Compound & Symmetry & Functional & Energy separation between the two highest valence bands [eV] \\
\hline
Ba2Sr(BO3)2 & C2/m & r²SCAN & 0.01 \\
rhombohedral Cd1 F8 Rb3 Tl3 & R-3m, No. 166 & r²SCAN & 0.00 \\
Na2Li3AuO4 & C2/m & r²SCAN & 0.17 \\
PdGa2Br8 & C2/m & r2SCAN+rVV10 & 0.00 \\
triclinic Ca1 Hf15 O31 & P1, No. 1 & r²SCAN & 0.03 \\
monoclinic F1 O3 Pm1 Se1 & P2_1/m, No. 11 & r²SCAN & 0.00 \\
trigonal Be2 H8 Mg1 Sr1 & P-3, No. 147 & r²SCAN & 0.35 \\
orthorhombic Na1 Rb2 S4 V1 & Fddd, No. 70 & r2SCAN+rVV10 & 0.00 \\
tetragonal Cl5 Cs1 Tl2 Zn1 & I4/mcm, No. 140 & r2SCAN+rVV10 & 0.00 \\
orthorhombic yttrium borate & Cmcm, No. 63 & r²SCAN & 0.15 \\
rhombohedral K2 O8 S2 Sn1 & R-3m, No. 166 & r²SCAN & 0.83 \\
orthorhombic Ag1 Cs2 Nb1 Se4 & Fddd, No. 70 & r2SCAN+rVV10 & 0.00 \\
monoclinic La4 N2 Se3 & C2/m, No. 12 & r2SCAN+rVV10 & 0.07 \\
monoclinic Ge2 In1 Li1 O6 & C2/c, No. 15 & r²SCAN & 0.15 \\
orthorhombic zinc orthostannate & Cmmm, No. 65 & r²SCAN & 0.59 \\
rhombohedral Ca1 F4 Sr1 & R-3m, No. 166 & r²SCAN & 0.06 \\
BaYAgS3 & Cmcm & r²SCAN & 0.03 \\
orthorhombic silver chromate & Fddd, No. 70 & r²SCAN & 0.07 \\
triclinic C7H8N2O8 & P-1, No. 2 & r2SCAN+rVV10 & 0.00 \\
triclinic C4H32N2O20P4Zn & P-1, No. 2 & r2SCAN+rVV10 & 0.17 \\
monoclinic C12H12Cl2N2Zn & P2_1/m, No. 11 & r2SCAN+rVV10 & 0.07 \\
monoclinic C19H18N2O & Cc, No. 9 & r2SCAN+rVV10 & 0.00 \\
NaLuZn2F8 & I422 & r²SCAN & 0.23 \\
orthorhombic sodium carbide & Immm, No. 71 & r²SCAN & 0.88 \\